First-principles data

compound; space group; method; result
Ba₂Ag₆AuZn; C2/m; r2SCAN; unit cell volume (20 atoms) 505.8 Å³
InBr3; P63/mmc; HSE06+D3; "volume of the conventional unit cell 272.7 Å³; number of formula units Z 2"